DFT results

crystal, symmetry, case, method, remark, result
intermetallic VIr2Pt, "Ama2, orthorhombic", -, DFT-r2SCAN, "metallic, and in good metals electrons carry most of the heat", "Pugh ratio (K/G) 2.01; longitudinal elastic wave velocity (v_l) 5.37 km s⁻¹; S-wave velocity V_S 2.94 km s⁻¹; mean sound velocity v_m 3.28 km s⁻¹; Debye characteristic temperature 404 K; κ_ph,min 1.1 W m⁻¹ K⁻¹"
zircon-type scandium vanadate, "I41/amd, tetragonal", "(101) facet, Sc termination above 2 O", DFT-r2SCAN, -, E_surf 0.82 J/m^2
Sr2CaAsN, "Imma, orthorhombic", -, r2SCAN + SOC, "The undoped crystal's own electrons and holes change the coefficient by 10 μV/K or more up to 10¹⁸ per cm³ at 900 K, and the second set's often at heavier doping and lower temperature too. Those values hang on the gap, and on giving electrons and holes the same relaxation time. r2SCAN usually makes a gap too narrow. HSE06 gives these bands a gap of 1.09 eV", n_i at 600 K 1.7e+16 per cm³; n_i at 900 K 4.3e+17 per cm³
La3CuAl3Ge2, P-62m, -, DFT-r2SCAN, -, average imaginary part of the interband relative permittivity (800–2500 nm) 28
hexagonal-diamond Ge, P63/mmc, +4.5% biaxial strain in the (11-20) plane, GFN1-xTB (tight binding), -, elastic strain energy 37.51 meV atom⁻¹; mean in-plane normal stress in the tension-positive convention 5.065 GPa
lanthanum molybdenum oxide (LaMoO3), "Pnma, orthorhombic", -, r2SCAN+U+rVV10, -, magnetization M 0.00 μB per atom
BaSrMgB2S6, "Cm, monoclinic", -, DFT-r2SCAN, -, maximum zone-centre vibrational frequency of the computational cell 860.4 cm-1
calcium nickel phosphide (Ca3NiP4), "Immm, orthorhombic", -, DFT-r2SCAN, -, Fermi-level DOS projected onto Ca 3d orbitals (per eV per Ca atom) 0.11; Fermi-level DOS projected onto Ni 3d orbitals (per eV per Ni atom) 0.50; Fermi-level DOS projected onto P 3p orbitals (per eV per P atom) 0.22
aluminum silicide (Al6Si5), "R-3c, rhombohedral", -, DFT-r2SCAN, -, calculated energy gap 0.77 eV
barium strontium indium antimonide (BaSr2In2Sb4), "C2/m, monoclinic", -, r2SCAN+rVV10, -, volume-normalized absorption cross section of a small nanosphere in water (400–700 nm) 11 μm²/μm³; volume-normalized absorption cross section of a small nanosphere in water (700–1350 nm) 2.9 μm²/μm³
La2Si3O9, "P63/m, hexagonal", absolute temperature 300 K, DFT-r2SCAN, -, 3rd-order/2nd-order force ratio in percent for thermal displacements with classical statistics 13; 4ph percentage of the scattering rate of heat-carrying modes 14; tunnelling contribution as a percentage of thermal conductivity 11
Cs2Cu2P6O18·8H2O, "P-1, triclinic", -, DFT-r2SCAN, -, bulk elastic modulus 24 GPa
intermetallic NiAuSn, "F-43m, cubic", -, DFT-r2SCAN, -, number of 5p electrons per tin atom in filled states 2.8; mean energy of the filled tin 5p states measured from the Fermi level -3.62 eV
orthorhombic magnesium germanium nitride, -, -, r2SCAN+rVV10, -, magnetization M 0.00 μB per atom
ordered Ga0.25Al0.75N, "P-43m, cubic", V(Ga), DFT-HSE06, -, (−3/−2) charge transition level above the VBM 3.23 eV; (−3/−2) charge transition level below the CBM 1.40 eV
Ir2Pd2CoNi3Si4, "Amm2, orthorhombic", -, SevenNet-0 (machine-learned potential), -, volume 12.6 Å^3/atom
wolframite-type indium vanadate, "P2/c, monoclinic", -, DFT-r2SCAN, elastically unstable, elastic modulus c46 -48.2 GPa
silver iron fluoride (Ag3FeF8), "P1, triclinic", "(100) facet, F termination above 3 F, from the bulk band edges", DFT-HSE06, -, surface electron affinity (EA) 8.76 eV
ordered Sr0.25Ca0.75O, "Pm-3m, cubic", -, DFT-r2SCAN, -, electron Fröhlich parameter α_e 2.60; conduction-band polaron binding energy 171 meV; polaron-renormalized electron effective mass 1.0 m0; Fröhlich α (holes) 4.18; hole polaron stabilization energy 282 meV; hole-polaron mass m_pol 4.4 m0
Na2Yb(CO3)2F, "C2/c, monoclinic", -, DFT-r2SCAN, -, separation of the two highest valence bands in the VBM spin channel 0.00 eV; depth of the opposite-spin valence-band top below the VBM 0.09 eV
ordered W0.5Mo0.5Se2, "Cmm2, orthorhombic", "F(Se), Wyckoff position 4e (0, 0.12, 0.33), at the chemical potential limit most favorable to the defect", r2SCAN+rVV10 with HSE06 band edges, -, ΔE_f(q = +1) with the Fermi energy at the VBM 0.87 eV; ΔE_f(q = 0) with the Fermi energy at the VBM 1.64 eV; ΔE_f(q = -1) with the Fermi energy at the VBM 3.03 eV
intermetallic La4Ir2Ag, "R-3m, rhombohedral", -, r2SCAN+rVV10, -, CIE L* 73; a* (CIELAB colour) 6; CIE 1976 b* coordinate 9; C*_ab 11
manganese neptunium bromide (MnNpBr6), "R-3, rhombohedral", -, r2SCAN+U, -, number of 3d electrons per manganese atom in filled states 5.2; DOS-weighted average of E − E_VBM over occupied Mn 3d states -3.29 eV; number of 6d electrons per neptunium atom in filled states 2.2; number of 5f electrons per neptunium atom in filled states 3.8; DOS-weighted average of E − E_VBM over occupied Np 5f states -1.30 eV; number of 4p electrons per bromine atom in filled states 5.3
Nb5B6, Cmmm, at 600 K, DFT-r2SCAN, -, 3rd-order/2nd-order force ratio in percent for thermal displacements with classical statistics 15; 4ph percentage of the scattering rate of heat-carrying modes 7; tunnelling contribution as a percentage of thermal conductivity 1
intermetallic Y2Ni4Al3, "Cmce, orthorhombic", -, DFT-r2SCAN, -, E_f -0.56 eV per atom
intermetallic Sc6Rh2Pd, "Fmmm, orthorhombic", -, DFT-r2SCAN, -, number of electrons outside the atoms per formula unit 0.30
perovskite SrVO3, -, "double counting: following, bands: r2scan, kelvin: 600", r2SCAN+DMFT at 600 K, -, relative DMFT spectral weight of the magnetic ions at the poorer gap edge (taken as 0 for no gap or a gap set by a wide band) 0.00 %
CaIn2Ga, P4/mmm, -, DFT-r2SCAN, -, E_f -0.35 eV per atom
calcium tantalum oxide (Ca6TaO8), "Fm-3m, cubic", -, DFT-r2SCAN, -, inverse volume compressibility 109 GPa
ordered LaMg0.5Zn1.5, "P-3m1, trigonal", -, DFT-r2SCAN, -, magnetization M 0.00 μB per atom
titanium nitride (Ti4N5), "I4/m, tetragonal", -, DFT-r2SCAN, -, electron-phonon resistivity at 300 K 76.0 micro-ohm cm
SmBi2O4Br, "P4/mmm, tetragonal", -, DFT-r2SCAN, -, E_f -2.15 eV per atom